Calculated properties

Ga$_3$Sr$_3$N$_5$ in P$\bar{1}$, no. 2 | r²SCAN | mean Bader charge (Sr) 1.48 e | mean Bader charge (Ga) 1.49 e | mean Bader charge (N) -1.78 e